Simulation summary

| compound | symmetry | method | colour CIELAB (L*) | colour CIELAB (a*) | colour CIELAB (b*) | colour CIELAB (C*) |
|---|---|---|---|---|---|---|
| Ti3Ni2Pd | P4/mmm | r2SCAN | 71 | 3 | -3 | 4 |
| YNi2CuGa4 | R-3m, No. 166 | r2SCAN | 72 | 3 | -2 | 4 |
| V2WMo | F-43m, No. 216 | r2SCAN | 81 | -1 | 3 | 3 |
| SrRh6SiBi3 | P-6m2 | r2SCAN | 79 | 0.00 | 0.00 | 1 |
| CaYPd8B2 | P6/mmm, No. 191 | r2SCAN | 81 | 1 | 3 | 4 |
| SnGeTe3 | P-31m | r2SCAN+rVV10 | 68 | 3 | -4 | 5 |
| CaNiPdAl5 | Imm2, No. 44 | r2SCAN | 78 | 1 | -3 | 3 |
| molybdenum monoboride (MoB) | I41/amd, No. 141 | r2SCAN | 84 | -1 | 9 | 9 |
| YNi6As4 | P-6m2, No. 187 | r2SCAN | 73 | 0.00 | 3 | 3 |
| VMoGaC | P-3m1, No. 164 | r2SCAN | 75 | 1 | 0.00 | 1 |
| ScPdGa5 | P4/mmm, No. 123 | r2SCAN | 83 | -1 | 0.00 | 1 |
| Mg4Rh5In | P4/mmm, No. 123 | r2SCAN | 78 | 2 | 3 | 3 |
| Pd8Cu2Sb | C2/m | r2SCAN | 82 | 0.00 | 4 | 4 |
| Rb2AuCdO | P21/m, No. 11 | r2SCAN+rVV10 | 61 | 9 | 7 | 11 |
| LaZrTaIr2 | I-4m2, No. 119 | r2SCAN | 76 | -2 | 6 | 7 |
| Sc3CSb | Cmcm | r2SCAN | 70 | -1 | -1 | 2 |
| La4Ag3Au | Pmm2 | r2SCAN | 79 | 5 | 14 | 15 |
| Cu4Ga3 | R-3 | r2SCAN | 89 | 0.00 | 0.00 | 0.00 |
| La2Pd3Ge4Si | P-4m2, No. 115 | r2SCAN | 78 | 0.00 | 3 | 3 |
| HfTiSi2 | Pmc21, No. 26 | r2SCAN | 74 | 2 | 3 | 4 |
| SrScAs | I4/mmm, No. 139 | r2SCAN+rVV10 | 60 | -7 | -11 | 13 |
| La2PdN | Cmcm, No. 63 | r2SCAN | 69 | 8 | 8 | 12 |
| Mg2ZrIn3 | Cmmm | r2SCAN | 82 | 0.00 | -1 | 1 |
| Mg2TiNbN4 | P2/m, No. 10 | r2SCAN | 60 | -3 | -12 | 12 |
| LaZr4Zn5 | P4/mmm, No. 123 | r2SCAN | 80 | -2 | 0.00 | 2 |
| SrMgAg2Al | I-4m2, No. 119 | r2SCAN | 91 | -1 | 12 | 12 |
| Zr2Pd9Bi | P4/mmm | r2SCAN | 82 | -4 | -2 | 4 |
| ZrCu2 | I4/mmm | r2SCAN | 78 | 3 | 5 | 6 |
| Zr2IrGa3 | Cm, No. 8 | r2SCAN | 76 | 3 | 0.00 | 3 |
| Zr2RhZn2In6 | P4/mmm, No. 123 | r2SCAN | 78 | 0.00 | -1 | 1 |
| Sc4HfRh5 | P4/mmm | r2SCAN | 71 | 8 | 15 | 17 |
| ScMgAgGa | F-43m, No. 216 | r2SCAN | 74 | 4 | 1 | 4 |